First-principles data

Compound; Space group; Case; Theory; Result
Mg2MoInO6; R3, No. 146; +2% biaxial strain parallel to (0001); HSE; "maximum site-projected spin moment 0.874 Bohr magnetons; energy difference ΔE with respect to the unstrained lattice 8.815 meV/atom; average in-plane stress (σ_xx + σ_yy)/2 (tensile > 0) 6.624 GPa"
La2GaSe; Cmcm, No. 63; -; r²SCAN+rVV10; "electric field gradient V_zz at Ga -5.00 ×10²¹ V/m²; EFG asymmetry parameter η at the Ga site 0.52; magnitude of the Ga quadrupole coupling constant 20.7 MHz; highest pure quadrupole resonance frequency of gallium 10.8 MHz; electric field gradient V_zz at Se -3.18 ×10²¹ V/m²; EFG asymmetry parameter η at the Se site 0.31"
Ni2ZnSn; Fm-3m, No. 225; -; r²SCAN; "C11 177 GPa; C12 146 GPa; C44 76.4 GPa"
AgAl3As2Te2; P-4m2, No. 115; -; r²SCAN+rVV10; basal-plane hole effective mass 0.48 m₀